First-principles data

DFT-r2SCAN run on In8GaSn5 [I-4, tetragonal] finished: plasma energy ħω_p = 4.88 eV, RMS Fermi velocity = 7.00 ×10⁵ m/s, product of resistivity and mean free path = 15.3 ×10⁻¹⁶ Ω m², ωp,min = 4.60 eV, maximum plasma energy ħω_p = 5.40 eV, product of bulk resistivity and mean free path (ρ0λ) along the optimal axis = 13.6 ×10⁻¹⁶ Ω m²
DFT-r2SCAN run on Mg6AgSn [P-6m2] finished: plasma energy ħω_p = 5.00 eV, RMS Fermi velocity = 7.87 ×10⁵ m/s, product of resistivity and mean free path = 16.6 ×10⁻¹⁶ Ω m², ωp,min = 4.74 eV, maximum plasma energy ħω_p = 5.12 eV, product of bulk resistivity and mean free path (ρ0λ) along the optimal axis = 16.1 ×10⁻¹⁶ Ω m²